r²SCAN+rVV10 gives C4H4O3N2 (space group P-1, triclinic) a unit cell volume (Z = 2) of 224.1 Å³.
HSE06 predicts that cubic spinel CdIn2O4 has a unit cell volume (Z = 8) of 776.2 Å³ and a volume per atom of 13.86 Å³.
PBEsol predicts that ZrSiO4 (space group P63mc, hexagonal) has a conventional cell volume (Z = 2) of 280.9 Å³ and a volume per atom of 23.41 Å³.
HSE06 gives MgCd2Zn3O6 (space group R3) a cell volume V (hexagonal axes) of 477.1 Å³ and a number of formula units Z of 3.